Simulation summary

Task: estimate the CHGNet 0.3.0 (machine-learned potential) result for rutile GeO2 [P42/mnm].
Answer: unit cell volume (Z = 2) 58.44 Å³

Task: estimate the HSE06 hybrid DFT result for Pb7S2Se2Te3 [P-1, No. 2].
Answer: volume of the unit cell 430.4 Å³ and number of formula units Z 1

Task: estimate the vdW-DF-cx result for WReS4 [P-3m1, No. 164].
Answer: unit-cell volume (Z = 2) 208.1 Å³

Q: What does r2SCAN meta-GGA give for IrBi2 [P21/c, No. 14]?
A: The unit cell volume is 300.6 Å³, the number of formula units Z is 4 and the volume per atom is 25.05 Å³.

Q: What does DFT-LDA give for ordered In0.5Ga0.5Sb [C222, No. 21]?
A: The unit cell volume is 195.7 Å³ and the number of atoms in the cell is 8.

Q: What does DFT (PBEsol) give for Li7NbO6 [R3, No. 146]?
A: The conventional cell volume (hexagonal axes) is 384.4 Å³ and the number of formula units Z is 3.

Task: estimate the r2SCAN+rVV10 result for Sr3Au2Zn3 [Cmcm, No. 63].
Answer: unit cell volume 835.2 Å³ and number of atoms in the cell 32

Q: What does LAK give for cubic CsPbCl3 [Pm-3m]?
A: The volume of the conventional unit cell is 184.6 Å³ and the number of atoms in the cell is 5.

Task: estimate the DFT (PBEsol) result for CeMgPO [R-3m, No. 166].
Answer: unit cell volume (hexagonal axes) 440.9 Å³ and number of atoms in the cell 24

Q: What does HSE12s give for MgSn8 [I4/mmm]?
A: The volume of the unit cell (18 atoms) is 474.2 Å³.

Q: What does vdW-DF3-opt1 give for YCuSTe [P21/c, No. 14]?
A: The cell volume V (Z = 4) is 336.4 Å³ and the volume per atom is 21.02 Å³.

Q: What does PET-MAD-S 1.6 (machine-learned potential) give for Au3AgSn3 [R-3]?
A: The unit cell volume (hexagonal axes, 42 atoms) is 996.4 Å³.

Q: What does r2SCAN meta-GGA give for BaAl4O7 [C2/c, No. 15]?
A: The cell volume is 663.1 Å³ and the number of atoms in the cell is 48.

Q: What does OFR2 give for Fe2As [P-62m, No. 189]?
A: The unit cell volume (Z = 3) is 109.8 Å³ and the volume per atom is 12.20 Å³.

Q: What does r2SCAN+rVV10 give for UReO6 [P212121, No. 19]?
A: The unit cell volume is 501.1 Å³ and the number of atoms in the cell is 32.

Task: estimate the SOGGA result for CuIrSnS4 [Imma, No. 74].
Answer: unit cell volume (Z = 4) 509.6 Å³